Simulation summary

Compound	Symmetry	Case	Functional	E_ST [eV]	Height of the level above the top of the valence band [eV]	Lattice distortion energy [eV]
Ca4Al2Si2O11	C2	self-trapped hole	DFT-r2SCAN	0.83	2.03	1.20